Simulation summary

sodium ditellurite [C2/c], Te<sub>i</sub> center, under the most favorable growth conditions for the defect by r2SCAN with HSE06 band edges (remark: further charges may be stable) => defect formation energy at the valence band maximum (q = +2) -0.41 eV, defect formation energy at the valence band maximum (q = +1) 1.60 eV, defect formation energy at the valence band maximum (q = 0) 3.21 eV, defect formation energy at the valence band maximum (q = -1) 6.44 eV
BiScSe<sub>3</sub> [Pnma], neutral V<sub>Se</sub> center, μ_Se at the Se-rich limit by DFT (r2SCAN) => formation energy E<sub>f</sub> 1.89 eV
AsSe<sub>2</sub>, neutral V<sub>As</sub> center in a sheet, supercell size: 30 atoms by DFT (LDA) => E<sub>vac</sub> − E<sub>F</sub> 5.39 eV
Fe6Ni5Pt [Cmmm] by DFT (r2SCAN) => N(E<sub>F</sub>) including spin-orbit coupling 0.63 per eV per atom, E<sub>coh</sub> with spin-orbit coupling 4.78 eV atom⁻¹
Ag<sub>2</sub>Ba<sub>3</sub>Bi<sub>4</sub> [C2/m] by r2SCAN+rVV10 => average Bader volume per Ba atom 29.8 Å³, average Bader volume per Ag atom 24.4 Å³, average Bader volume per Bi atom 41.5 Å³
O<sub>6</sub>Pb<sub>2</sub>SbY [Fm-3m] by DFT (r2SCAN) => energy at which optical absorption first reaches 10 per micrometre 3.861 eV, R at 589 nm 18.05 %, 589 nm refractive index 2.477, extinction coefficient k at 589 nm 0.000, 193 nm refractive index 2.080, extinction coefficient k at 193 nm 1.738
CaMg5Se6 [C2/m], (010) surface, 17.6 Å film by PET-MAD-S 1.6 (machine-learned potential) => specific surface energy 0.93 J/m²
AuZn<sub>8</sub>Zr<sub>3</sub> [R3m] by DFT (r2SCAN) => saturation magnetisation μ_0M_s 0.10 T, spin polarization at the Fermi level -14 %